tetragonal RuCu (P4/mmm)
functional: DFT-PBEsol
unit cell volume (Z = 1): 25.06 Å³

tetragonal Ru2CoPt4Cu (P4/mmm)
functional: PET-OMat-S (machine-learned potential)
unit cell volume: 113.6 Å³
number of formula units Z: 1
volume per atom: 14.20 Å³

monoclinic C4H14I2CoN2O6 (P21/c)
functional: DFT-PBEsol
unit cell volume (58 atoms): 693.5 Å³
volume per atom: 11.96 Å³

cubic lanthanum monofluoride (F-43m)
functional: DFT-r2SCAN
unit cell volume (Z = 4): 197.7 Å³

InScO3 (P63/mmc)
functional: MACE-MPA-0+D3(BJ) (machine-learned potential)
unit cell volume: 129.3 Å³
number of formula units Z: 2

zinc-blende InP (F-43m)
functional: GFN1-xTB (tight binding)
unit cell volume (8 atoms): 213.3 Å³
volume per atom: 26.66 Å³

Mn5Si3O12 garnet
functional: PBE+U
unit cell volume: 1728 Å³
number of atoms in the cell: 160

cubic Ba2GaTaO6 (Fm-3m)
functional: SevenNet-l3i5+D3(BJ) (machine-learned potential)
unit cell volume (Z = 4): 532.2 Å³
volume per atom: 13.30 Å³

cubic Sc3AlN (Pm-3m)
functional: DFT-r2SCAN
unit cell volume: 85.38 Å³
number of atoms in the cell: 5

orthorhombic Ga2PSb (Pmn21)
functional: DFT-r2SCAN
unit cell volume: 193.7 Å³
number of formula units Z: 2

monoclinic KZn4(BO3)3 (P2/c)
functional: DFT-HSE06
unit cell volume (Z = 2): 442.3 Å³

AlInO3 (P63/mmc)
functional: MACE-MPA-0 (machine-learned potential)
unit cell volume (10 atoms): 112.3 Å³

tetragonal Ti2PtH2 (I4/mmm)
functional: rev-vdW-DF2
unit cell volume (Z = 2): 103.2 Å³

monoclinic LiFeS2O8 (C2/m)
functional: DFT-PBEsol
unit cell volume: 275.2 Å³
number of atoms in the cell: 24

rhombohedral ordered ScGa0.5Al0.5O3 (R3)
functional: DFT-r2SCAN
unit cell volume (hexagonal axes): 311.7 Å³
number of atoms in the cell: 30

monoclinic SrSnO (P21/m)
functional: DFT-r2SCAN
unit cell volume (72 atoms): 1734 Å³